{"formula": "LuCuO3", "sg": "Pbcm, No. 57", "xc": "an independent-particle absorption spectrum (r2SCAN+U+rVV10)", "photovoltaic efficiency limit for an absorber thickness of 30 nm [%]": 13.2}
{"formula": "Ba2ZnSbAs", "sg": "P21/m", "xc": "r2SCAN+rVV10", "energy separation between the two highest valence bands [eV]": 0.39}
{"formula": "ScPt6Al", "sg": "P4/mmm, No. 123", "xc": "r2SCAN", "phonon-limited in-plane resistivity ρab at 300 K [μΩ cm]": 21.30, "phonon resistivity ρph parallel to c at T = 300 K [μΩ cm]": 24.08, "electron-phonon coupling parameter": 0.373, "mean free path of electrons at 300 K [nm]": 5.937}
{"formula": "B2CS", "sg": "I-42d, No. 122", "xc": "r2SCAN", "remark": "signs depend on the cell's orientation", "Pockels coefficient r63 [pm/V]": -0.22, "Pockels coefficient r41 [pm/V]": -0.12}
{"formula": "Li5Cu(PO4)2", "sg": "Pm, No. 6", "xc": "r2SCAN", "shortest P–O distance [Å]": 1.54, "shortest Li–O distance [Å]": 1.89, "shortest Cu–O distance [Å]": 2.02}
{"formula": "MgFe11O18", "sg": "P1, No. 1", "xc": "r2SCAN+U shifted to the HSE06 gap", "computed absorption onset energy minus bandgap [eV]": 0.10, "absorption threshold for vertical transitions at α = 10 μm⁻¹ [eV]": 1.06, "direct optical absorption coefficient α at λ = 589 nm [per μm]": 3.7, "ideal solar conversion efficiency of a 0.5 micron thick PV cell without phonon-assisted absorption [%]": 27.4}
{"formula": "Mg2CuZn", "sg": "Cmcm, No. 63", "xc": "r2SCAN", "unscreened Drude plasma energy [eV]": 5.94, "lowest principal unscreened plasma frequency [eV]": 4.42, "position of the lowest plasmon resonance [eV]": 11.69, "negative of the ratio of the real to the imaginary part of the permittivity at 633 nm": 1.6, "percentage of solar radiation absorbed by an opaque slab [%]": 20, "visible transmittance T_vis at a film thickness of 10 nm [%]": 20}
{"formula": "La2BiO5", "sg": "C2, No. 5", "xc": "r2SCAN", "energy above the hull (EAH) [meV per atom]": 109, "cohesive energy Ec [eV atom⁻¹]": 5.74, "crystal density [g/cm^3]": 6.95, "formation energy with SOC [eV atom⁻¹]": -2.644}
{"formula": "KBa2V4Si2N11", "sg": "P4bm", "xc": "r2SCAN", "bulk modulus K [GPa]": 106}
{"formula": "B3 BeTe", "case": "-2.25% [110] uniaxial strain, lateral dimensions fixed", "xc": "GFN1-xTB (tight binding)", "lowest optical-branch frequency at the BZ center (negative for an imaginary mode) [cm-1]": 643.9}
{"formula": "MgO", "case": "pair made of B substituting for Mg and F substituting for O", "xc": "HSE06", "remark": "B_Mg–F_O can rearrange into a lower defect", "Eb (energy cost of separating the pair) for Fermi energy at the valence band edge [eV]": 0.36, "Eb (energy cost of separating the pair) for Fermi energy at mid-gap [eV]": 0.36, "Eb (energy cost of separating the pair) for neutral defects [eV]": 1.85}
{"formula": "Sn(SeO3)2", "sg": "P21/c", "xc": "HSE06", "computed direct band gap [eV]": 5.25, "computed fundamental gap including spin–orbit effects [eV]": 4.95, "computed spin-orbit-corrected direct band-gap energy [eV]": 5.25}
{"formula": "PbSnS2", "sg": "Pmc2_1, No. 26", "xc": "r2SCAN + SOC", "spin-splitting energy ΔE (VB) [meV]": 0.00, "k-linear spin-splitting coefficient of the valence band [eV Å]": 0.06, "spin-orbit-induced spin splitting in the conduction band [meV]": 480}
{"formula": "MgAg5In2", "sg": "I4/mmm", "xc": "r2SCAN", "single-crystal elastic constant C11 [GPa]": 104, "single-crystal elastic constant C12 [GPa]": 65.6, "single-crystal elastic constant C13 [GPa]": 82.0, "single-crystal elastic constant C33 [GPa]": 84.1, "single-crystal elastic constant C44 [GPa]": 46.2, "single-crystal elastic constant C66 [GPa]": 35.2}
{"formula": "Ba2FeTeO6", "sg": "I4/mmm", "xc": "r2SCAN+U", "ab-plane hole mass [mₑ]": 2.3}
{"formula": "Y2Au3Ga6", "sg": "P-62m, No. 189", "xc": "r2SCAN", "real part ε1 of the complex permittivity for 633 nm light": 4.4, "ε″(633 nm)": 22}